First-principles data

1. Hf1 Rh5 (Cmmm, No. 65), -1% biaxial strain in the (001) plane: r2SCAN longest Hf–neighbour distance in the first coordination sphere 2.790 Å, out-of-plane strain normal to (001) 1.025 %